DFT results

Within HSE, CdIn2Te4 (I4/m) is found to have a theoretical smallest direct gap of 1.321 eV. When CdIn2Te4 (I-4) is measured, the smallest direct gap is 1.25 eV.
GeSiON2 (P2_1) was studied in r²SCAN, where its theoretical least direct gap slope with log volume equals -8.45 eV and its hydrostatic bulk modulus equals 103 GPa.
Within r2SCAN+rVV10, Tl3Hg2Cl7 (I4/mmm) is found to have an electron mass (in the ab plane) of 0.36 m_e and an electron mass (along c) of 3.9 m_e.
NiPdZnGa (P4mm) was studied in r²SCAN, where its mean interband ε2 from 800 to 2500 nm equals 16.